First-principles data

According to EAM (force field), α-Ti (space group P63/mmc) has a conventional cell volume of 35.73 Å³, a number of atoms in the cell of 2 and a volume per atom of 17.86 Å³.

At the r2SCAN+rVV10 level, Na2CuP (space group Cmcm) shows a conventional cell volume (16 atoms) of 305.8 Å³.

According to DFT-PBEsol, Cd3Zn2S3Se2 (space group R3m) has a conventional cell volume (hexagonal axes) of 711.9 Å³ and a number of formula units Z of 3.

At the DFT-r2SCAN level, Ba2C3 (space group Cmce) shows a conventional cell volume (Z = 4) of 463.6 Å³ and a volume per atom of 23.18 Å³.

According to DFT-HSE06, NaLa23V7O44(PO4) (space group P1) has a conventional cell volume (Z = 1) of 1270 Å³.

At the SevenNet-l3i5 (machine-learned potential) level, Cu2ZnO4 (space group Fd-3m) shows a conventional cell volume of 592.5 Å³, a number of atoms in the cell of 56 and a volume per atom of 10.58 Å³.

At the PET-OMat-S (machine-learned potential) level, Al4P3As (space group Amm2) shows a conventional cell volume of 344.1 Å³ and a number of formula units Z of 2.

At the DFT-r2SCAN level, Ir4Rh4Zn4Al3Ge (space group P-42m) shows a conventional cell volume of 214.0 Å³ and a number of formula units Z of 1.